Simulation summary

At the r2SCAN+rVV10 level, Hf2N3Sc (P-3m1) shows a unit cell volume of 68.58 Å³ and a number of formula units Z of 1.
According to r2SCAN meta-GGA, MoNi14Si (Pmmm) has a volume of the unit cell of 173.8 Å³ and a number of formula units Z of 1.
According to DFT (PBEsol), AlMgZr6 (Amm2) has a cell volume V (Z = 6) of 1004 Å³.
According to MACE-MPA-0 (machine-learned potential), CNNbW (P3m1) has a volume of the unit cell (Z = 1) of 42.44 Å³ and a volume per atom of 10.61 Å³.
At the DFT (PBEsol) level, InGe (I-4m2) shows a conventional cell volume (Z = 2) of 88.32 Å³.
According to DFT (PBEsol), Cs2Se2O5 (P1) has a volume of the conventional unit cell of 231.6 Å³ and a number of atoms in the cell of 9.
According to r2SCAN+rVV10, LaYS3 (P21/m) has a volume of the conventional unit cell of 249.6 Å³ and a number of atoms in the cell of 10.
At the DFT (PBEsol) level, HfMgPtZn (F-43m) shows a cell volume V of 266.2 Å³, a number of atoms in the cell of 16 and a volume per atom of 16.64 Å³.
According to r2SCAN+rVV10, CsO3Sb (R-3) has a volume of the unit cell (hexagonal axes, 30 atoms) of 555.3 Å³.
At the r2SCAN+rVV10 level, Ag2SbSeS2 (Cmc21) shows a conventional cell volume of 607.4 Å³ and a number of atoms in the cell of 24.
At the r2SCAN+rVV10 level, Cs2LiO4V (Cmc21) shows a unit cell volume of 590.1 Å³ and a number of atoms in the cell of 32.
At the DFT (PBE) level, AlInN2 (P3m1) shows a unit-cell volume of 52.96 Å³ and a number of formula units Z of 1.
According to r2SCANh, wolframite-type MnMoO4 (P2/c) has a conventional cell volume of 135.2 Å³ and a number of atoms in the cell of 12.
According to DFT (PBEsol), B2NAs (R3m) has a conventional cell volume (hexagonal axes) of 116.3 Å³ and a number of formula units Z of 3.
According to r2SCAN+D3(BJ), cadmium sulphide (CdS) (R3m) has a cell volume V (hexagonal axes) of 450.1 Å³ and a number of formula units Z of 9.
According to r2SCAN+U, As3Mn3Na2O12 (C2/c) has a cell volume (80 atoms) of 976.8 Å³ and a volume per atom of 12.21 Å³.
According to N12, Ni7O12Sc (Im-3) (remark: doubtful) has a volume of the conventional unit cell of 348.5 Å³ and a number of formula units Z of 2.
At the DFT (PBEsol) level, GePtSe (P213) shows a unit cell volume (12 atoms) of 218.7 Å³.
According to r2SCAN+SOC, AuPt (Pmmn) has a unit cell volume of 65.22 Å³ and a number of atoms in the cell of 4.
At the DFT (PBEsol) level, BeCdPbS4Zn (I-4) shows a cell volume of 344.5 Å³ and a number of atoms in the cell of 16.
At the r2SCAN meta-GGA level, Ca3Mg4Si4 (Pm) shows a unit cell volume (11 atoms) of 266.6 Å³.
At the revPBE level, indium niobate (InNbO4) (P2/c) shows a unit-cell volume (Z = 2) of 152.3 Å³.
At the HSE06 hybrid DFT level, rocksaline MgMoN2 shows a cell volume of 76.00 Å³ and a number of atoms in the cell of 8.
According to r2SCAN meta-GGA, Ag2LaSe6Sr2Y (Cm) has a volume of the unit cell (24 atoms) of 652.3 Å³ and a volume per atom of 27.18 Å³.
At the DFT-LDA level, Sc2Bi2Te3 (R-3m) shows a unit cell volume (hexagonal axes) of 620.1 Å³ and a number of atoms in the cell of 21.
At the SevenNet-0 (machine-learned potential) level, KRbTeZn (F-43m) shows a unit-cell volume of 607.5 Å³, a number of formula units Z of 4 and a volume per atom of 37.97 Å³.
At the PET-OMat-S (machine-learned potential) level, Rh6NiPt (Cmmm) shows a unit cell volume of 222.4 Å³, a number of atoms in the cell of 16 and a volume per atom of 13.90 Å³.
According to r2SCAN meta-GGA, NbTaV (Imma) has a unit cell volume (Z = 4) of 200.5 Å³.
At the MACE-MPA-0 (machine-learned potential) level, HfGeSi2N4O2 (P1) shows a cell volume V (10 atoms) of 137.7 Å³.
At the DFT (PBEsol) level, CCrMo3N3 (Pm) shows a cell volume (Z = 1) of 75.68 Å³ and a volume per atom of 9.460 Å³.
At the HSE06 hybrid DFT level, copper(II) oxide (CuO) (Cccm) shows a unit cell volume of 236.2 Å³ and a number of atoms in the cell of 24.
At the optB86b-vdW level, HgP2 (P63mc) shows a volume of the conventional unit cell of 138.1 Å³, a number of atoms in the cell of 6 and a volume per atom of 23.01 Å³.